La2Pd6BAs (space group R-3m) was studied in DFT-r2SCAN, where its volume-normalized absorption cross section of a small nanosphere in water (400–700 nm) equals 19 μm²/μm³ and its volume-normalized absorption cross section of a small nanosphere in water (700–1350 nm) equals 6.8 μm²/μm³.
YCu2GaGe (space group P4/nmm) was studied in DFT-r2SCAN, where its volume-normalized absorption cross section of a small nanosphere in water (400–700 nm) equals 19 μm²/μm³ and its volume-normalized absorption cross section of a small nanosphere in water (700–1350 nm) equals 7.4 μm²/μm³.